dielectric-dependent PBE0 predicts that amorphous Y0.7Zr0.3O1.65 on 4H-SiC (remark: a learned potential made the glass) has a calculated insulator gap of 6.030 eV. r2SCAN meta-GGA gives monoclinic BeBaSiO4 [Cm, no. 8] a largest Pockels coefficient of 3.30 pm/V, a largest n3r of 15.5 pm/V and a largest n3r over the permittivity along the field of 1.84 pm/V. DFT (PBEsol) gives cubic Al4TiY [F-43m, no. 216] a Drude plasma energy (mean over directions) of 2.575 eV, a resistivity times mean free path, ρλ (mean over directions) of 25.55 10⁻¹⁶ Ω m², a Poisson's ratio (Hill average) of 0.205, a longitudinal speed of sound in a polycrystal of 7.147 km/s, a transverse speed of sound in a polycrystal of 4.356 km/s and an elastic Debye temperature of 548.6 K. r²SCAN+rVV10 shifted to the HSE06 gap predicts that triclinic C13H16AgBrN2 [P-1, no. 2] has an onset of direct absorption at 1 per μm of 4.50 eV, a calculated onset above band gap of 0.05 eV, an onset of direct absorption at 10 per μm of 5.00 eV, a direct absorption at 589 nm of 0.00 per μm and an efficiency of an ideal solar cell 0.5 μm thick by direct absorption of 0.0 %. r2SCAN meta-GGA predicts that rhombohedral Cu9LaCa2 [R-3m, no. 166] has a quadrupole coupling size (La) of 61.7 MHz and a highest NQR line (La) of 13.2 MHz. r2SCAN meta-GGA predicts that tetragonal ordered BeSn0.5Si0.5P2 [I-4, no. 82] has a strongest Raman line of 331 cm-1, a strongest Raman line percent of area of 45, a strongest Raman line efficiency of 6300 ×10⁻⁹ per cm per sr, a total Raman efficiency of 14000 ×10⁻⁹ per cm per sr and a mean electronic permittivity of 9.33. HSE06 hybrid DFT predicts that Al16.9Si14.4La9.9O38.9N20 glass (remark: a learned potential made the glass) has a calculated gap with tail states of 3.989 eV. HSE06 hybrid DFT predicts that monoclinic ordered In0.8Al0.2As [Cm, no. 8] has a shortest distance from In to its first shell of neighbours of 2.627 Å and a longest distance from In to its first shell of neighbours of 2.651 Å. r2SCAN meta-GGA gives orthorhombic lead antimonate (Pb2Sb2O7) [Ima2, no. 46] an elastic constant (C11) of 214 GPa, an elastic constant (C12) of 78.4 GPa, an elastic constant (C13) of 102 GPa, an elastic constant (C22) of 201 GPa, an elastic constant (C23) of 63.7 GPa and an elastic constant (C33) of 257 GPa. N12 gives tetragonal ordered Sn0.75Ge0.25O2 [P-4m2, no. 115] (-1% equibiaxial strain in (110)) a calculated band gap of 1.25 eV. HSE06 hybrid DFT gives tetragonal ordered HgSn0.5Ge0.5As2 [I-4, no. 82] a calculated band gap with spin-orbit coupling of 0.00 eV. PET-OMat-S (machine-learned potential) gives orthorhombic LiGe2P3 [Imm2, no. 44] a volume of 20.8 Å³ per atom. HSE06+D3(BJ) gives triclinic C6H8Al2O4 [P-1, no. 2] an electron effective mass of 0.79 electron masses. r2SCAN meta-GGA predicts that tetragonal Pt4NiCa2Si3 [P-4m2, no. 115] has a states at the Fermi level per eV per atom of its element (Ca 3d) of 0.35, a states at the Fermi level per eV per atom of its element (Ni 3d) of 1.64, a states at the Fermi level per eV per atom of its element (Pt 5d) of 0.48 and a states at the Fermi level per eV per atom of its element (Si 3p) of 0.54. r2SCAN meta-GGA gives tetragonal Ru3NbHf2 [P4/mmm, no. 123] a mean interband ε2 from 800 to 2500 nm of 37. r²SCAN+U predicts that monoclinic Ni3Li2TeO8 [C2/m, no. 12] has a nearest neighbours (Ni–O) of 1.87 Å, a nearest neighbours (Te–O) of 1.92 Å and a nearest neighbours (Li–O) of 1.96 Å.